Calculated properties

At the DFT-r2SCAN level, Sr2Ta2O7 (C2/m) shows a volume of the unit cell of 392.1 Å³ and a number of formula units Z of 2. According to DFT-PBE, AgAlSiO4 (I-4) has a volume of the unit cell of 194.3 Å³ and a number of atoms in the cell of 14. At the r2SCAN+rVV10 level, RbRuOF4 (P21/m) shows a volume of the unit cell of 207.2 Å³ and a number of formula units Z of 2. According to DFT-PBE, K₂AlF₅ (P4/mmm) has a volume of the unit cell of 137.5 Å³, a number of formula units Z of 1 and a volume per atom of 17.19 Å³.